{"formula": "CaTaN2", "sg": "R-3m, #166", "xc": "r2SCAN+DMFT at 600 K with no U on the anions", "weight of the conductivity under 0.5 eV by DMFT, as a share of the bands' [%]": 97, "daylight transmittance of a 10 nm film by DMFT [%]": 61.8, "solar absorptance of a metal's flat surface by DMFT [%]": 50, "absorption coefficient at 633 nm by DMFT [per μm]": 32.9, "reflectance at 633 nm by DMFT [%]": 37, "paramagnet's gap in DMFT's optics [eV]": 0.0}
{"formula": "TiMoN2", "sg": "Pmmn, #59", "xc": "r2SCAN+DMFT at 600 K with no U on the anions", "weight of the conductivity under 0.5 eV by DMFT, as a share of the bands' [%]": 85, "daylight transmittance of a metal's 10 nm film by DMFT [%]": 20, "solar absorptance of a flat surface by DMFT [%]": 53.3, "absorption coefficient at 5000 nm by DMFT [per μm]": 17.6, "reflectance at 5000 nm by DMFT [%]": 79, "paramagnet's gap in DMFT's optics [eV]": 0.0}